InSbY3Al3N8 (space group Pm) was studied in PET-OMat-S+D3(BJ) (machine-learned potential), where its unit cell volume equals 221.6 Å³ and its number of formula units Z equals 1.

Within GGA-PBEsol, Ti2NiF9 (space group P-3m1) is found to have a unit cell volume (Z = 1) of 174.4 Å³.

Within r²SCAN, MnRhTe (space group #216) is found to have a unit cell volume of 231.2 Å³, a number of atoms in the cell of 12 and a volume per atom of 19.27 Å³.

Within r²SCAN, Ti$_2$MoSi (space group #216) is found to have a unit cell volume (16 atoms) of 238.7 Å³.

Lu2SbS3I3 (space group P21/m) was studied in r2SCAN+D4, where its unit cell volume (Z = 2) equals 605.0 Å³.

Within GGA-PBEsol, BaPbSe$_2$ (space group #166) is found to have a unit cell volume (hexagonal axes) of 381.2 Å³ and a number of formula units Z of 3.

Within r²SCAN, TaTiMo$_2$Si$_4$ (space group #6) is found to have a unit cell volume of 115.9 Å³ and a number of atoms in the cell of 8.

CaPd$_4$Sb$_2$ (space group #136) was studied in r²SCAN, where its unit cell volume (Z = 2) equals 273.4 Å³ and its volume per atom equals 19.53 Å³.